Q: What does r2SCAN give for tetragonal Fe$_4$Ir$_5$Ga (space group P4/mmm)?
A: The magnetic moment is 0.00 μB per formula unit.

Q: What does r2SCAN give for AgIn (space group Pnma)?
A: The net magnetic moment is 0.00 μB/formula unit.

Q: What does r²SCAN+rVV10 give for orthorhombic ThNiAsPo$_2$ (space group Cmcm)?
A: The magnetic moment per formula unit is 0.00 μB.

Task: estimate the vdW-DF-cx result for orthorhombic PaTe$_5$ (space group Cmcm).
Answer: magnetic moment 0.00 μB/formula unit